K2Se3 in Cmc21, orthorhombic | r²SCAN | density 3.38 g/cm³ | energy above competing phases -30 meV/atom | cohesive energy 2.81 eV/atom [experiment: density 3.31 g/cm³ (directly measured, not X-ray density)]
GaRuO4 in P2/c, monoclinic | r²SCAN | net moment 0.00 μB per atom
Sr2ZnMoO6 in P21/c, monoclinic | r²SCAN+U | density 5.78 g/cm³ | energy above competing phases -1 meV/atom
Ba2AuBi in Fm-3m, cubic | HSE06 | calculated least direct gap 1.16 eV
TiSiC2 in P63mc, hexagonal | GLLB-SC | calculated widest gap near the Fermi level 2.057 eV | calculated gap between filled and empty levels 2.057 eV
NiCuZn2 in Pmmm, orthorhombic | GGA-PBE (remark: without LO-TO splitting) | top optical phonon 229 cm⁻¹
NaInI2 in R-3m, rhombohedral | the study of doping limits (r²SCAN+rVV10, against HSE06's band edges) | p-type doping limit above the valence-band top 0.24 eV | n-type doping limit below the conduction-band bottom 1.66 eV | lower doping limit 0.24 eV
double perovskite Ca2MnWO6 | r²SCAN | volume 11.9 Å³ per atom